Simulation summary

Crystal, Symmetry, Functional, Result
Ba2Ag2S2Se, C2/m, vdW-DF3-opt2, unit cell volume 391.3 Å³; number of formula units Z 2
sodium bismuth fluoride, R-3m, PET-MAD-S 1.6 (machine-learned potential), unit cell volume (hexagonal axes) 270.0 Å³; number of atoms in the cell 18
Cs2Sn2O3, R-3m, r²SCAN, unit cell volume (hexagonal axes) 552.5 Å³; number of atoms in the cell 21
Zr2AuAl2, P4/mbm, r²SCAN, unit cell volume (10 atoms) 187.9 Å³
LiMnCrBr6, R3, r²SCAN, unit cell volume (hexagonal axes) 689.0 Å³; number of formula units Z 3
Ni3In2Sb, P6/mmm, AM05, unit cell volume 100.3 Å³; number of atoms in the cell 6; volume per atom 16.71 Å³
Ti, P6/mmm, PET-OMAD-S (machine-learned potential), unit cell volume (3 atoms) 49.36 Å³
BaSrAuSb, F-43m, HSE06, unit cell volume (Z = 4) 531.5 Å³
SrSnO2, P21/m, GGA-PBEsol, unit cell volume (8 atoms) 162.5 Å³
CdZnBr4, C2/m, PET-OMAD-S+D3(BJ) (machine-learned potential), unit cell volume 300.7 Å³; number of atoms in the cell 12
Mg5Rh6Te, Cmmm, GGA-PBEsol, unit cell volume 356.7 Å³; number of atoms in the cell 24; volume per atom 14.86 Å³
Ti3ZnC2 MAX phase, -, r²SCAN, unit cell volume 150.7 Å³; number of atoms in the cell 12; volume per atom 12.56 Å³
NaMg2AlSe4, I-42m, WC, unit cell volume (Z = 2) 426.0 Å³; volume per atom 26.63 Å³
V4NiGa, Cmmm, GGA-PBEsol, unit cell volume (Z = 2) 150.8 Å³; volume per atom 12.56 Å³
CsFeSnTe3, Fmmm, r2SCAN+rVV10, unit cell volume 1757 Å³; number of atoms in the cell 48
LaIrCu, Imma, HISS+SOC, unit cell volume 221.2 Å³; number of atoms in the cell 12; volume per atom 18.43 Å³
Mn6C2O, Cmmm, GGA-PBEsol, unit cell volume 355.3 Å³; number of atoms in the cell 36
Hf2Zr2O, P4/mmm, r²SCAN, unit cell volume 92.40 Å³; number of atoms in the cell 5
YScAlN3, I4mm, CHGNet 0.3.0+D3(BJ) (machine-learned potential), unit cell volume (12 atoms) 140.0 Å³; volume per atom 11.67 Å³
HfAgNiAl, P63mc, AM05, unit cell volume 126.6 Å³; number of formula units Z 2
PdFeOTe, P4/nmm, GGA-PBEsol, unit cell volume (8 atoms) 124.1 Å³; volume per atom 15.52 Å³
Ca2CrO4, I4/mmm, SevenNet-l3i5 (machine-learned potential), unit cell volume (14 atoms) 171.4 Å³; volume per atom 12.24 Å³
MgMn2Pd3, C2/m, r²SCAN, unit cell volume 181.0 Å³; number of formula units Z 2
C2H2N2S, Pnma, r2SCAN+D3(BJ), unit cell volume 391.4 Å³; number of formula units Z 4; volume per atom 13.98 Å³